DFT results

Q: What does HISS give for TiTa₂Ba₃O₉ (space group P3̄m1, no. 164)?
A: The density of states within about 0.4 eV of the Fermi level is 0.206 states/eV per atom.

Q: What does GGA-PBEsol give for Pt₂Ta₂S₆TeSe (space group Cm, no. 8)?
A: The density of states within about 0.4 eV of the Fermi level is 0.363 states/eV per atom.

Task: estimate the HISS result for Rh_{Co} in AlCoLa (space group Pbcm, no. 57) (substituted fraction x = 1/8) (remark: doubtful: it relaxed to a cell whose proportions differ from the given one's by over 8%).
Answer: density of states within about 0.4 eV of the Fermi level 0.311 states/eV per atom

Task: estimate the EV93 result for In_{Sr} (q = 0) (18-fold site) in Al₈InSr₅ (space group R3̄m, no. 166) (28-atom host supercell).
Answer: density of states within about 0.4 eV of the Fermi level 0.442 states/eV per atom

Task: estimate the r²SCAN result for MoTiTe₄ (space group Pmmn, no. 59) (at the lattice parameters of ZrMoTe₄).
Answer: density of states within about 0.4 eV of the Fermi level 0.651 states/eV per atom

Q: What does vdW-DF-cx give for AgPd₂SrBa (space group C2, no. 5)?
A: The density of states within about 0.4 eV of the Fermi level is 0.403 states/eV per atom.

Q: What does HSE give for Ti2NbTa3N6 (space group R3)?
A: The density of states within about 0.4 eV of the Fermi level is 0.293 states/eV per atom.

Q: What does optB88-vdW give for Cu7Co (space group I4/mmm)?
A: The density of states within about 0.4 eV of the Fermi level is 0.659 states/eV per atom and the largest spin moment on one atom is 1.135 μB.